Calculated properties

formula	symmetry	case	method	remark	ZPL of the conduction-band-to-defect transition (initial charge state +1) [eV]	relaxation energy for electron capture in charge state +1 [eV]	average vibrational quantum for electron capture by a centre of charge +1 [meV]	lower limit on the Huang–Rhys factor for electron capture by a center of charge +1	classical electron capture barrier ΔE_b (initial charge +1) [eV]	luminescence peak if a centre of charge +1 captures an electron radiatively [eV]
chalcopyrite ZnGeP₂	I-42d	point defect V_Ge	r2SCAN with HSE06 band edges	further charges may be stable	1.55	0.35	25	13.8	1.04	1.20